First-principles data

cubic PtIr [Pm-3m, #221] by MS-B86bl → electronic density of states near the Fermi level (within about 0.2 eV) 1.441 states/eV per atom, ⟨vF⟩ 3.693 10⁵ m/s, relative energy vs. the I41/amd polymorph 366.8 meV/atom
monoclinic VW2S3Se3 [Cm, #8], ε_biax = -1.5% in the (100) plane by mBEEF → electronic density of states near the Fermi level (within about 0.2 eV) 0.380 states/eV per atom
trigonal Ag2LaSrAs2 [P-3m1, #164] by r2SCAN meta-GGA → electronic density of states near the Fermi level (within about 0.2 eV) 0.355 states/eV per atom
Co2Al3 [P-3m1] by r2SCAN meta-GGA → electronic density of states near the Fermi level (within about 0.2 eV) 0.756 states/eV per atom
La2Au2Al [P4/mbm], (100) surface, 11.8 Å film by vdW-DF3-opt1 → electronic density of states near the Fermi level (within about 0.2 eV) 0.732 states/eV per atom
tetragonal Re4YSi2 [P4_2/mnm, #136], (001) surface, thickness t = 4.1 Å by SG4 → electronic density of states near the Fermi level (within about 0.2 eV) 0.799 states/eV per atom
orthorhombic AlNi [Pmmn, #59] by HSE06 hybrid DFT → electronic density of states near the Fermi level (within about 0.2 eV) 0.350 states/eV per atom, ⟨vF⟩ 8.713 10⁵ m/s
orthorhombic Ir2RuW [Cmcm, #63] by BLYP → electronic density of states near the Fermi level (within about 0.2 eV) 0.431 states/eV per atom
tetragonal AlPdNi2 [P4/mmm, #123], lattice fixed to that of PdPt2Al by PBEsol+SOC → electronic density of states near the Fermi level (within about 0.2 eV) 1.012 states/eV per atom, largest single-site spin moment (m_max) 0.335 Bohr magnetons, maximum on-site orbital magnetic moment (absolute value) 0.033 Bohr magnetons
LaGa6Pd [P4/mmm] by BEEF-vdW (remark: doubtful) → electronic density of states near the Fermi level (within about 0.2 eV) 0.353 states/eV per atom
orthorhombic Ru3Mo [Pmm2, #25] by revTPSS → electronic density of states near the Fermi level (within about 0.2 eV) 0.915 states/eV per atom, ⟨vF⟩ 4.520 10⁵ m/s
Sc3Cu4 [I4/mmm] by BLYP → electronic density of states near the Fermi level (within about 0.2 eV) 0.720 states/eV per atom, spin polarization near the Fermi level 29.86 %, largest single-site spin moment (m_max) 0.254 Bohr magnetons
hexagonal Ga3Rh2RuSc3 [P-62m, #189], (10-10) surface, thickness t = 12.6 Å by GGA-PBEsol → electronic density of states near the Fermi level (within about 0.2 eV) 0.620 states/eV per atom
hexagonal AuMgBa [P-62m, #189], (10-10) surface, thickness t = 21.0 Å by HSE06 hybrid DFT → electronic density of states near the Fermi level (within about 0.2 eV) 0.625 states/eV per atom
trigonal Pd2PtTe3Se3 [P3m1, #156], (11-20) surface, thickness t = 7.8 Å by r2SCAN meta-GGA → electronic density of states near the Fermi level (within about 0.2 eV) 0.397 states/eV per atom
rhombohedral Cu3Ni3Ti2 [R32, #155], (10-10) surface, thickness t = 3.9 Å by SOGGA → electronic density of states near the Fermi level (within about 0.2 eV) 0.825 states/eV per atom